W2Co9Ni in P4/mmm; r²SCAN; energy above hull 140 meV/atom; cohesive energy 5.13 eV/atom; states at Fermi level 0.74 per eV per atom; unenhanced Sommerfeld coefficient 20.9 mJ/(mol K²); density 11.86 g/cm³; formation energy with spin-orbit coupling 0.135 eV/atom
tetragonal V4WCr5 in P4/mmm; r²SCAN; energy above hull 63 meV/atom; cohesive energy 4.37 eV/atom; states at Fermi level 0.79 per eV per atom; unenhanced Sommerfeld coefficient 18.7 mJ/(mol K²); density 8.36 g/cm³; formation energy with spin-orbit coupling 0.045 eV/atom
rhombohedral Sc4MgPtCu2 in R-3m; r²SCAN; energy above hull 54 meV/atom; cohesive energy 4.39 eV/atom; states at Fermi level 0.67 per eV per atom; unenhanced Sommerfeld coefficient 12.56 mJ/(mol K²); density 5.90 g/cm³; formation energy with spin-orbit coupling -0.476 eV/atom
orthorhombic Pd4AlSb in Pnma; r²SCAN; energy above hull 17 meV/atom; cohesive energy 4.39 eV/atom; states at Fermi level 0.20 per eV per atom; unenhanced Sommerfeld coefficient 2.76 mJ/(mol K²); density 9.86 g/cm³; formation energy with spin-orbit coupling -0.626 eV/atom
orthorhombic Mg3Zn5Ga6 in Pmmn; r²SCAN; energy above hull 53 meV/atom; cohesive energy 2.16 eV/atom; states at Fermi level 0.28 per eV per atom; unenhanced Sommerfeld coefficient 9.4 mJ/(mol K²); density 5.70 g/cm³
orthorhombic CrCoP in Pnma; r²SCAN; energy above hull 0.0 meV/atom; cohesive energy 4.42 eV/atom; states at Fermi level 0.49 per eV per atom; unenhanced Sommerfeld coefficient 3.48 mJ/(mol K²); density 6.84 g/cm³
orthorhombic MoRuSi in Pnma; r²SCAN; energy above hull 55 meV/atom; cohesive energy 5.93 eV/atom; states at Fermi level 0.50 per eV per atom; unenhanced Sommerfeld coefficient 3.51 mJ/(mol K²); density 8.94 g/cm³
tetragonal NbMn3Pd12 in P4/mmm; r²SCAN; energy above hull 10 meV/atom; cohesive energy 4.48 eV/atom; states at Fermi level 0.55 per eV per atom; unenhanced Sommerfeld coefficient 20.6 mJ/(mol K²); density 10.64 g/cm³